Compound, Symmetry, Functional, Calculated smallest direct gap [eV], Crystallographic density D_x [g/cm3], Formation energy ΔE_cp relative to the most competing phases [meV per atom]
BiAl(BO3)2, C2, HSE06, 5.94, 4.09, 2